Calculated properties

* GeSeS (Pmm2): r2SCAN + SOC (remark: The undoped crystal's own electrons and holes change the coefficient by 10 μV/K or more up to 10¹⁸ per cm³ at 300 K, up to 10¹⁹ at 600 K and up to 10²⁰ at 900 K, and the second set's often at heavier doping and lower temperature too. Those values, of which some even have their sign reversed, hang on the gap, and on giving electrons and holes the same relaxation time. r2SCAN usually makes a gap too narrow. HSE06 gives these bands a gap of 0.92 eV) Seebeck coefficient at zero doping and T = 300 K -181 μV K⁻¹, Seebeck coefficient at zero doping and T = 600 K -110 μV K⁻¹, Seebeck coefficient at zero doping and T = 900 K -92 μV K⁻¹